Computed values

r2SCAN+rVV10 run on BaCe2CuSe5 [I4/mcm, No. 140] finished: distance to the next valence band of its spin = 0.00 eV
r²SCAN run on Cm(IO3)3 [P2_1/c, No. 14] finished: distance to the next valence band of its spin = 0.00 eV